Computed values

Crystal  Symmetry  Case  Method  Remark  Result
C6H9KO8  P21  -  r2SCAN+rVV10  -  mean net atomic charge of K from Bader analysis 0.91 e; mean net atomic charge of H from Bader analysis 0.38 e; mean net atomic charge of C from Bader analysis 0.93 e; mean net atomic charge of O from Bader analysis -1.24 e
AgAu₂Mg₂  #127  -  DFT (r2SCAN)  -  modulus of rigidity (G) 23.6 GPa; tensile modulus 64.7 GPa; ν 0.37; crystal density 9.92 g/cc; bulk modulus −V(∂P/∂V) 79.0 GPa; universal elastic anisotropy (AU) 1.6
Rh₆VZn₅  #65  -  DFT (r2SCAN)  metallic, and in good metals electrons carry most of the heat  bulk modulus divided by modulus of rigidity 2.54; longitudinal elastic wave velocity (vl) 5.50 km/s; speed of sound (transverse waves) 2.80 km/s; mean sound velocity vm 3.14 km/s; Debye temperature θD 394 K; lower limit of lattice thermal conductivity 1.1 W/(m·K)
Ag₂GaGeSr  #107  neutral Ge self-interstitial, periodic cell with 25 atoms  DFT-PBEsol  -  DOS within ~0.4 eV of EF 0.334 states/eV per atom
Ba2Pd6ZnIn  R-3  -  DFT (r2SCAN)  -  magnitude of the Pd quadrupole coupling constant 166 MHz; highest Pd NQR frequency 49.0 MHz; electric field gradient (EFG) Vzz at zinc nuclei 11.1 ×10²¹ V/m²; asymmetry parameter η of the Zn EFG tensor 0.00; magnitude of the Zn quadrupole coupling constant 32.8 MHz; highest Zn NQR frequency 9.85 MHz
hexagonal lanthanum sesquioxide  -  substitutional F impurity at the O site neighboring an O self-interstitial  PBE0  the host may rearrange around F_O–O_i(+1); F_O–O_i(-1) has rearranged away from the named sites  charge-state transition level (1+/1−) referenced to the VBM 2.04 eV
AgCeSn  #186  -  DFT (r2SCAN)  -  mean net atomic charge of Ce from Bader analysis 1.45 e; mean net atomic charge of Ag from Bader analysis -0.68 e; mean net atomic charge of Sn from Bader analysis -0.77 e
Cu₂SiTe₃  #9  -  r2SCAN+rVV10 shifted to the HSE06 gap  -  calculated absorption onset energy minus bandgap 0.18 eV; direct absorption onset at α = 10 μm⁻¹ 1.37 eV; direct absorption coefficient at 589 nm 23 per μm; photovoltaic efficiency limit of a 0.5 μm film from direct optical transitions 24.8 %
BiOCl on HfNCl  -  -  r2SCAN+rVV10  -  binding energy per unit area 12.1 meV Å⁻²; interface spacing 3.28 Å
SiTaTi  #70  interstitial N atom  DFT (r2SCAN)  -  binding energy of a single interstitial N atom 0.83 eV; partial atomic volume of a single added N atom 7.9 Å3; ΔM_tot of the cell on adding one N atom 0.00 μ_B
FeCo3B4  Pm  -1.5% uniaxial strain along [010]  DFT-PBEsol  -  volume per atom 7.5 Å3/atom
Fe5Ge  C2/m  (11-2) surface  DFT (r2SCAN)  -  γ_surf 2.15 J/m^2